DFT results

At the N12-SX level, AlYScMg (F-43m, No. 216) shows a unit cell volume of 367.2 Å³ and a number of atoms in the cell of 16. At the DFT (r2SCAN) level, Hf4CdN3 (P6_3/mmc, No. 194) shows a unit cell volume (Z = 2) of 226.1 Å³. According to MS-PBEl, BaPt4Zn (F-43m) has a unit cell volume of 450.0 Å³ and a number of atoms in the cell of 24. According to DFT (r2SCAN), TiMg2S4 (P-3m1, No. 164) has a unit cell volume of 292.7 Å³ and a number of atoms in the cell of 14.